- VNiRuGa (I-4m2), 99Ru Mössbauer spectrum: r2SCAN isomer shift against Ru metal (Ru) -0.17 mm/s, quadrupole coupling (Ru) -0.07 mm/s, field gradient Vzz (Ru) -0.88 ×10²¹ V/m², field gradient's asymmetry (Ru) 0.00
- La₃RuSi₂ (Pnma, orthorhombic), 99Ru Mössbauer spectroscopy: r2SCAN isomer shift against Ru metal (Ru) -0.12 mm/s, quadrupole coupling (Ru) 1.31 mm/s, field gradient Vzz (Ru) 16.9 ×10²¹ V/m², field gradient's asymmetry (Ru) 0.42
- CuRuZn₂ (Fm-3m, cubic), 99Ru Mössbauer spectroscopy: r2SCAN isomer shift against Ru metal (Ru) -0.65 mm/s, quadrupole coupling (Ru) 0.00 mm/s
- Ge₂Ru₂Sm (I4/mmm, tetragonal), 99Ru Mössbauer spectroscopy: r2SCAN isomer shift against Ru metal (Ru) -0.46 mm/s, quadrupole coupling (Ru) 0.34 mm/s, field gradient Vzz (Ru) 4.41 ×10²¹ V/m², field gradient's asymmetry (Ru) 0.00
- GeMg₂Ru₂ (P4/mbm, tetragonal), 99Ru Mössbauer spectroscopy: r2SCAN isomer shift against Ru metal (Ru) -0.31 mm/s, quadrupole coupling (Ru) 0.22 mm/s, field gradient Vzz (Ru) 2.88 ×10²¹ V/m², field gradient's asymmetry (Ru) 0.96
- Y3RuCu2 (P4/mmm), 99Ru Mössbauer spectrum: r2SCAN isomer shift against Ru metal (Ru) -0.11 mm/s, quadrupole coupling (Ru) 0.22 mm/s, field gradient Vzz (Ru) 2.84 ×10²¹ V/m², field gradient's asymmetry (Ru) 0.00
- Ge₂PrRu₂ (I4/mmm, tetragonal), 99Ru Mössbauer spectroscopy: r2SCAN isomer shift against Ru metal (Ru) -0.47 mm/s, quadrupole coupling (Ru) 0.32 mm/s, field gradient Vzz (Ru) 4.18 ×10²¹ V/m², field gradient's asymmetry (Ru) 0.00
- Ca2RuPdN (P4/mmm), 99Ru Mössbauer spectrum: r2SCAN isomer shift against Ru metal (Ru) -0.06 mm/s, quadrupole coupling (Ru) -1.47 mm/s, field gradient Vzz (Ru) -19.0 ×10²¹ V/m², field gradient's asymmetry (Ru) 0.00
- Al₁₁RuSr (C2/m, monoclinic), 99Ru Mössbauer spectroscopy: r2SCAN isomer shift against Ru metal (Ru) -0.42 mm/s, quadrupole coupling (Ru) 0.07 mm/s, field gradient Vzz (Ru) 0.90 ×10²¹ V/m², field gradient's asymmetry (Ru) 0.71
- RuSb₂Y (P4/nmm, tetragonal), 99Ru Mössbauer spectroscopy: r2SCAN isomer shift against Ru metal (Ru) -0.58 mm/s, quadrupole coupling (Ru) 0.00 mm/s
- In₃Na₃O₈Ru (R-3m, rhombohedral), 99Ru Mössbauer spectroscopy: r2SCAN isomer shift against Ru metal (Ru) -0.23 mm/s, quadrupole coupling (Ru) 1.42 mm/s, field gradient Vzz (Ru) 18.3 ×10²¹ V/m², field gradient's asymmetry (Ru) 0.23
- Ga₂RuTh (P2₁/m, monoclinic), 99Ru Mössbauer spectroscopy: r2SCAN isomer shift against Ru metal (Ru) -0.29 mm/s, quadrupole coupling (Ru) 1.36 mm/s, field gradient Vzz (Ru) 17.6 ×10²¹ V/m², field gradient's asymmetry (Ru) 0.10